DFT results

compound, symmetry, theory, result
In16Ni3Ca4, P4/mmm, r2SCAN, cell volume V (23 atoms) 530.1 Å³
RuNbSb half-Heusler, -, r2SCAN, unit cell volume (12 atoms) 233.9 Å³
C5H5ClN4, Cmce, r²SCAN+rVV10, cell volume (120 atoms) 1314 Å³
Au2Pd, Immm, r2SCAN, unit cell volume 99.54 Å³; number of atoms in the cell 6; volume per atom 16.59 Å³
Rb2PdH6, Fm-3m, r2SCAN, cell volume 619.8 Å³; number of atoms in the cell 36
ordered BeGeP0.5Sb1.5, C2, HSE06, cell volume 367.3 Å³; number of atoms in the cell 16; volume per atom 22.96 Å³
Al2InSb3, I-4m2, r2SCAN, cell volume V (Z = 2) 375.7 Å³; volume per atom 31.31 Å³
ScLaSe3, Pnma, HSE06+D3, unit-cell volume 463.2 Å³; number of atoms in the cell 20; volume per atom 23.16 Å³